First-principles data

r2SCAN+D3 predicts that TiAl3-type VPt3 has a cell volume of 116.2 Å³ and a number of atoms in the cell of 8. PET-OMat-S (machine-learned potential) predicts that CsK3Ag2Bi2 (space group Pm) has a cell volume of 318.0 Å³ and a number of atoms in the cell of 8.